Crystal & Symmetry & Method & Remark & Result \\
\hline
PtSe2Br6 & P-1 & r2SCAN+rVV10 & - & unit cell volume (18 atoms) 538.6 Å³ \\
Ta2AlC MAX phase & P63/mmc & HSE06 & - & unit cell volume 113.8 Å³; number of atoms in the cell 8; volume per atom 14.23 Å³ \\
trigonal VNbN$_2$ & P3m1 & PBE & - & unit cell volume (Z = 1) 47.78 Å³ \\
triclinic Ga$_2$Al$_2$Te$_3$SSe$_2$ & P1 & MACE-MPA-0 (machine-learned potential) & - & unit cell volume 291.8 Å³; number of atoms in the cell 10; volume per atom 29.18 Å³ \\
Fe2S3 & C2/m & r2SCAN & doubtful & unit cell volume (Z = 4) 334.5 Å³; volume per atom 16.72 Å³ \\
rhombohedral Cs$_5$CuSb$_2$ & R-3m & LDA & - & unit cell volume (hexagonal axes, 24 atoms) 955.1 Å³ \\
Y6CrO12 & R-3 & r2SCAN & - & unit cell volume (hexagonal axes, Z = 3) 749.0 Å³ \\
tetragonal Li$_3$BiO$_4$ & I-42m & r2SCAN & - & unit cell volume (Z = 2) 189.7 Å³ \\
monoclinic Ga$_4$Sb$_3$As & Cm & optPBE-vdW & - & unit cell volume 460.2 Å³; number of formula units Z 2; volume per atom 28.77 Å³ \\
hexagonal MnZnO$_2$ & P-6m2 & PBEsol & not the ground state & unit cell volume 47.94 Å³; number of atoms in the cell 4; volume per atom 11.99 Å³ \\
monoclinic Hf$_3$ZnN & C2/m & r2SCAN & - & unit cell volume (Z = 4) 329.2 Å³ \\
rhombohedral CdHgSSe & R3m & MACE-MPA-0+D3(BJ) (machine-learned potential) & - & unit cell volume (hexagonal axes) 329.4 Å³; number of formula units Z 3; volume per atom 27.45 Å³ \\
spinel Co$_3$S$_4$ & - & LDA & - & unit cell volume (Z = 8) 745.4 Å³ \\
tetragonal Ca$_2$Au$_4$GaGe$_3$ & P-4m2 & PBEsol & - & unit cell volume 201.5 Å³; number of formula units Z 1 \\
monoclinic LuIn$_4$GaN$_6$ & C2/m & PBEsol & - & unit cell volume 292.8 Å³; number of atoms in the cell 24; volume per atom 12.20 Å³ \\
orthorhombic TlGaTi$_2$S$_6$ & Pmm2 & LDA & - & unit cell volume 217.5 Å³; number of formula units Z 1 \\
CdS & P3m1 & MACE-MPA-0 (machine-learned potential) & - & unit cell volume (28 atoms) 736.7 Å³ \\
Zr2ICl5 & Amm2 & r2SCAN+rVV10 & - & unit cell volume 467.2 Å³; number of formula units Z 2 \\
bcc Fe & - & PBE & - & unit cell volume (2 atoms) 22.66 Å³ \\
TaSi & Pnma & r2SCAN & - & unit cell volume (8 atoms) 121.2 Å³ \\
PtCoSi & F-43m & PBE & - & unit cell volume (Z = 4) 167.3 Å³ \\
ZrV2N3 & P-3m1 & MACE-MPA-0 (machine-learned potential) & - & unit cell volume 58.99 Å³; number of formula units Z 1; volume per atom 9.832 Å³ \\
monoclinic Pb$_2$GeSiTe$_8$ & C2/m & MACE-MPA-0 (machine-learned potential) & - & unit cell volume 829.5 Å³; number of atoms in the cell 24 \\
rhombohedral CaNpP$_2$ & R-3m & r2SCAN & - & unit cell volume (hexagonal axes, Z = 3) 288.4 Å³ \\